Calculated properties

1. Au14CrGe in Amm2, No. 38: r2SCAN PDOS(EF) of chromium 3d orbitals per eV per atom of Cr 0.55, PDOS(EF) of gold 5d orbitals per eV per atom of Au 0.096, PDOS(EF) of germanium 4s orbitals per eV per atom of Ge 0.078, PDOS(EF) of germanium 4p orbitals per eV per atom of Ge 0.58
2. AgBaFeNaO8V2 in P3m1, No. 156, +2% biaxial strain in the (0001) plane: HSE06 cell volume per atom 13 Å³ per atom